Computed values

1. InSbTe2 [P21/m], free-standing 2D crystal, thickness 1 layer: r2SCAN+rVV10 energy of cleavage 0.49 J m-2
2. Sc2CF2 [P-3m1], sheet, 1 layer: rVV10 energy of cleavage 0.45 J m-2
3. IrSnSe4 [C2/m], free-standing 2D crystal, 4 monolayers: r2SCAN+D3(BJ)-ATM energy of cleavage 0.33 J m-2
4. MoReS3Se [P2/m], sheet, 3 layers: rVV10 energy of cleavage 0.53 J m-2
5. BaRh2F12 [P-1], sheet, 2 layers: DFT-LDA energy of cleavage 0.46 J m-2
6. Mo3VSe7Te [Cm], free-standing 2D crystal, thickness 1 layer: r2SCAN+D3(BJ) energy of cleavage 0.49 J m-2
7. In2PbF4 [I4/mmm], free-standing 2D crystal, 2 monolayers: DFT-LDA energy of cleavage 0.48 J m-2
8. AlCl3 (aluminum chloride) [R-3], free-standing 2D crystal, 2 monolayers: r2SCAN+D3(BJ) energy of cleavage 0.20 J m-2